With PBEsol, we obtain for hafnium dibromide [Fm$\bar{3}$m] a volume of the conventional unit cell (Z = 4) of 277.7 Å³.

With r2SCAN, we obtain for Zn6Te5Se [C2/m] a volume of the conventional unit cell of 546.7 Å³, a number of atoms in the cell of 24 and a volume per atom of 22.78 Å³.